PBEsol+DMFT run on MgRuRhSi (F-43m, cubic) finished: electronic specific-heat coefficient γ = 2.804 mJ/(mol K²)
DFT (r2SCAN) run on NbRh2Zn (I4/mmm, tetragonal) finished: energy above the ground-state hull = 0.0 meV per atom, cohesive energy = 5.29 eV/atom, electronic density of states at the Fermi level N(EF) = 0.34 per eV per atom, Sommerfeld parameter γ from the bare DOS at EF = 3.20 mJ/(mol K²), ρ_calc = 10.38 g cm⁻³
PBEsol+DMFT run on Hf2NbGa (P4/mmm) finished: electronic specific-heat coefficient γ = 9.736 mJ/(mol K²)
PBEsol+DMFT run on BaTiRuO6 (P-31m, trigonal), under 3 GPa pressure finished: electronic specific-heat coefficient γ = 12.978 mJ/(mol K²)
DFT (r2SCAN) run on Cu10Sn3 with Zn substituted for 6 of the 20 Cu atoms and In for 2 of the 6 Sn atoms finished: relative volume of formation = -7.44 %, enthalpy of formation = 0.0011 eV/atom, energy above the convex hull of competing phases = 0.0758 eV/atom
r²SCAN+rVV10 run on Y4SbAs2Te (P2/m, monoclinic) finished: energy above the ground-state hull = 10 meV per atom, cohesive energy = 5.30 eV/atom, electronic density of states at the Fermi level N(EF) = 0.24 per eV per atom, Sommerfeld parameter γ from the bare DOS at EF = 4.48 mJ/(mol K²), ρ_calc = 5.86 g cm⁻³, formation energy with SOC = -1.702 eV/atom
DFT (r2SCAN) run on ZrPdAl (P-62m) finished: energy above the ground-state hull = 0.0 meV per atom, cohesive energy = 5.26 eV/atom, electronic density of states at the Fermi level N(EF) = 0.30 per eV per atom, Sommerfeld parameter γ from the bare DOS at EF = 2.16 mJ/(mol K²), ρ_calc = 7.03 g cm⁻³
DFT (r2SCAN) run on Nb4Cu3 (P6/mmm, hexagonal) finished: energy above the ground-state hull = 28 meV per atom, cohesive energy = 5.33 eV/atom, electronic density of states at the Fermi level N(EF) = 0.83 per eV per atom, Sommerfeld parameter γ from the bare DOS at EF = 13.72 mJ/(mol K²), ρ_calc = 8.78 g cm⁻³
DFT (r2SCAN) run on Y2Rh3Al5 (Cmc21, orthorhombic) finished: energy above the ground-state hull = 104 meV per atom, cohesive energy = 5.10 eV/atom, electronic density of states at the Fermi level N(EF) = 0.48 per eV per atom, Sommerfeld parameter γ from the bare DOS at EF = 11.4 mJ/(mol K²), ρ_calc = 5.84 g cm⁻³
PET-OMAD-S (machine-learned potential) run on Cd2MgSeTe2 (Imm2, orthorhombic) finished: frequency of the lowest Γ-point optical mode (negative values denote imaginary frequencies) = 34.24 cm-1, αV/3 (300 K) = 3.071 ppm/°C, Grüneisen parameter at 300 K = 0.303, molar heat capacity at constant pressure and 300 K = 144.00 J/(mol K), entropy at 298.15 K = 262.68 J/(mol K)
DFT (r2SCAN) run on Cs3Re2SF10 (I4/mmm, tetragonal) finished: energy above the ground-state hull = 62 meV per atom, cohesive energy = 4.33 eV/atom, electronic density of states at the Fermi level N(EF) = 0.62 per eV per atom, Sommerfeld parameter γ from the bare DOS at EF = 23.4 mJ/(mol K²), ρ_calc = 4.78 g cm⁻³, formation energy with SOC = -2.518 eV/atom
DFT (r2SCAN) run on Ba2MgSi2O7 (C2/c) finished: heat capacity Cv at 50 K = 44 J/(mol K), heat capacity Cv at 100 K = 100 J/(mol K), heat capacity Cv at 200 K = 169 J/(mol K), heat capacity Cv at 298 K = 212 J/(mol K), heat capacity Cv at 600 K = 268 J/(mol K), heat capacity Cv at 1000 K = 287 J/(mol K)
DFT (r2SCAN) run on Zr2TaMn (P4mm, tetragonal) finished: energy above the ground-state hull = 146 meV per atom, cohesive energy = 5.56 eV/atom, electronic density of states at the Fermi level N(EF) = 1.02 per eV per atom, Sommerfeld parameter γ from the bare DOS at EF = 9.60 mJ/(mol K²), ρ_calc = 9.46 g cm⁻³, formation energy with SOC = 0.075 eV/atom
r²SCAN+U run on serrabrancaite (MnPO4·H2O) finished: heat capacity Cv at 50 K = 14.4 J/(mol K), heat capacity Cv at 100 K = 45.9 J/(mol K), heat capacity Cv at 200 K = 95.4 J/(mol K), heat capacity Cv at 298 K = 126.9 J/(mol K), heat capacity Cv at 600 K = 174.6 J/(mol K), heat capacity Cv at 1000 K = 197.1 J/(mol K)
PBEsol+DMFT run on Ta2MoN3 (R32, rhombohedral) finished: electronic specific-heat coefficient γ = 6.342 mJ/(mol K²)
DFT (r2SCAN) run on Ba2Ag2Zn3 (C2/m, monoclinic) finished: energy above the ground-state hull = 37 meV per atom, cohesive energy = 2.27 eV/atom, electronic density of states at the Fermi level N(EF) = 0.61 per eV per atom, Sommerfeld parameter γ from the bare DOS at EF = 10.01 mJ/(mol K²), ρ_calc = 5.96 g cm⁻³
r²SCAN+rVV10 run on ZrNBr (R-3m) finished: phonon entropy Sph(50 K) = 5.7 J/(mol K), phonon entropy Sph(100 K) = 21.9 J/(mol K), phonon entropy Sph(200 K) = 51.3 J/(mol K), phonon entropy Sph(298 K) = 74.1 J/(mol K), phonon entropy Sph(600 K) = 120.6 J/(mol K), phonon entropy Sph(1000 K) = 157.5 J/(mol K)
PBEsol+DMFT run on fluorite-type cobalt disilicide (CoSi2) finished: electronic specific-heat coefficient γ = 2.553 mJ/(mol K²) [observed: Sommerfeld coefficient = 3.69 mJ/(mol K²) (low-temperature specific heat)]
r²SCAN+rVV10 run on Sn-In-Si-O glass (cation ratio Sn:In:Si = 40:36:24) (remark: a learned potential made the glass) finished: phonon entropy Sph (T = 300 K) = 2.32 k_B per atom, E_ZPE = 74.9 meV per atom
DFT (r2SCAN) run on Rb5Au2Te (I4/mcm, tetragonal) finished: energy above the ground-state hull = 16 meV per atom, cohesive energy = 2.21 eV/atom, electronic density of states at the Fermi level N(EF) = 0.62 per eV per atom, Sommerfeld parameter γ from the bare DOS at EF = 11.76 mJ/(mol K²), ρ_calc = 4.62 g cm⁻³, formation energy with SOC = -0.587 eV/atom
DFT (r2SCAN) run on TaFe2Pt9 (P4/mmm) finished: energy above the ground-state hull = 0.0 meV per atom, cohesive energy = 6.17 eV/atom, electronic density of states at the Fermi level N(EF) = 0.49 per eV per atom, Sommerfeld parameter γ from the bare DOS at EF = 13.9 mJ/(mol K²), ρ_calc = 18.89 g cm⁻³, formation energy with SOC = -0.448 eV/atom
DFT (r2SCAN) run on TaFeIrPt (Pmmm) finished: energy above the ground-state hull = 42 meV per atom, cohesive energy = 6.89 eV/atom, electronic density of states at the Fermi level N(EF) = 0.33 per eV per atom, Sommerfeld parameter γ from the bare DOS at EF = 3.16 mJ/(mol K²), ρ_calc = 17.79 g cm⁻³, formation energy with SOC = -0.537 eV/atom
DFT (r2SCAN) run on Ca3La3Si4 (Amm2, orthorhombic) finished: energy above the ground-state hull = 27 meV per atom, cohesive energy = 4.36 eV/atom, electronic density of states at the Fermi level N(EF) = 0.45 per eV per atom, Sommerfeld parameter γ from the bare DOS at EF = 10.5 mJ/(mol K²), ρ_calc = 3.94 g cm⁻³
DFT (r2SCAN) run on Y5PtIn2 (Pbam, orthorhombic) finished: energy above the ground-state hull = 38 meV per atom, cohesive energy = 4.59 eV/atom, electronic density of states at the Fermi level N(EF) = 0.75 per eV per atom, Sommerfeld parameter γ from the bare DOS at EF = 14.16 mJ/(mol K²), ρ_calc = 6.54 g cm⁻³, formation energy with SOC = -0.706 eV/atom
DFT (r2SCAN) run on ScAlSi (Cmcm, orthorhombic) finished: energy above the ground-state hull = 11 meV per atom, cohesive energy = 4.71 eV/atom, electronic density of states at the Fermi level N(EF) = 0.30 per eV per atom, Sommerfeld parameter γ from the bare DOS at EF = 2.16 mJ/(mol K²), ρ_calc = 3.22 g cm⁻³
r²SCAN+rVV10 run on B-La-Si-Ti-O glass (cation ratio B:La:Si:Ti = 62:24:7:7) (remark: a learned potential made the glass) finished: phonon entropy Sph (T = 300 K) = 1.95 k_B per atom, E_ZPE = 105 meV per atom
DFT (r2SCAN) run on Ca(BF4)3 (P63/m) finished: phonon entropy Sph(50 K) = 54 J/(mol K), phonon entropy Sph(100 K) = 138 J/(mol K), phonon entropy Sph(200 K) = 272 J/(mol K), phonon entropy Sph(298 K) = 376 J/(mol K), phonon entropy Sph(600 K) = 603 J/(mol K), phonon entropy Sph(1000 K) = 792 J/(mol K)
DFT (r2SCAN) run on Ce2PrTbN4 (P2/m, monoclinic) finished: energy above the ground-state hull = 14 meV per atom, electronic density of states at the Fermi level N(EF) = 0.48 per eV per atom, Sommerfeld parameter γ from the bare DOS at EF = 9.04 mJ/(mol K²), ρ_calc = 8.12 g cm⁻³, total magnetic moment without the 4f contributions of Pr and Tb = 0.00 μB per formula unit
DFT (r2SCAN) run on stoichiometric Cu6Sn5 finished: relative volume of formation = -5.93 %, enthalpy of formation = -40.8 kJ/mol, energy above the convex hull of competing phases = 9.1 kJ/mol, elastic modulus = 118.600 GPa, bulk modulus B = 94.1 GPa, shear modulus = 46.0 GPa
PBEsol+DMFT run on PrCuO3 (R-3c, rhombohedral), +3.38% [11-20]/[0001] shear strain finished: electronic specific-heat coefficient γ = 3.975 mJ/(mol K²)
DFT (r2SCAN) run on Yb2RuB6 (Pbam, orthorhombic) finished: energy above the ground-state hull = 0.0 meV per atom, cohesive energy = 5.92 eV/atom, electronic density of states at the Fermi level N(EF) = 0.77 per eV per atom, Sommerfeld parameter γ from the bare DOS at EF = 16.38 mJ/(mol K²), ρ_calc = 9.14 g cm⁻³, formation energy with SOC = -0.669 eV/atom
DFT (r2SCAN) run on VFe14Ga (Cmmm, orthorhombic) finished: energy above the ground-state hull = 11 meV per atom, cohesive energy = 4.61 eV/atom, electronic density of states at the Fermi level N(EF) = 0.47 per eV per atom, Sommerfeld parameter γ from the bare DOS at EF = 17.8 mJ/(mol K²), ρ_calc = 7.86 g cm⁻³